Zn2Al5 (C2/c, no. 15) was studied in r2SCAN, where its unit cell volume equals 446.6 Å³ and its number of atoms in the cell equals 28.
Within r2SCAN, rhodplumsite (Rh3Pb2S2) is found to have a cell volume V (hexagonal axes) of 399.6 Å³, a number of formula units Z of 3 and a volume per atom of 19.03 Å³.
Au2SiTe3 (Cmc21) was studied in HSE06+D3(BJ), where its unit cell volume equals 666.5 Å³, its number of formula units Z equals 4 and its volume per atom equals 27.77 Å³.
Within GFN1-xTB (tight binding), AlGa2P2As (Imm2) is found to have a cell volume V of 268.2 Å³, a number of formula units Z of 2 and a volume per atom of 22.35 Å³.
ZnCd5Se3Te3 (Pm, no. 6) was studied in SevenNet-0 (machine-learned potential), where its unit cell volume (12 atoms) equals 382.7 Å³ and its volume per atom equals 31.89 Å³.
ZnAlSbTe (P3m1) was studied in r²SCAN+rVV10, where its cell volume equals 344.8 Å³, its number of formula units Z equals 3 and its volume per atom equals 28.73 Å³.
Within r²SCAN+rVV10, Li3AlS3 (Cmc2_1, no. 36) is found to have a conventional cell volume (Z = 4) of 500.9 Å³.
Within r2SCAN, NiCu3 (P4/mmm, no. 123) is found to have a unit-cell volume (Z = 1) of 44.54 Å³.
Sr2LaTaO6 (R-3) was studied in PBEsol, where its volume of the unit cell (hexagonal axes, Z = 3) equals 450.0 Å³.
K2Mg(CO3)2 (R-3m, no. 166) was studied in r2SCAN, where its conventional cell volume (hexagonal axes, Z = 3) equals 395.0 Å³ and its volume per atom equals 11.97 Å³.
Within r²SCAN+rVV10, Nb2NiSe5 (Cmcm, no. 63) is found to have a unit-cell volume (Z = 4) of 705.9 Å³ and a volume per atom of 22.06 Å³.
TaWOs4Al2 (P4/mmm, no. 123) was studied in r2SCAN, where its volume of the conventional unit cell (Z = 1) equals 116.5 Å³.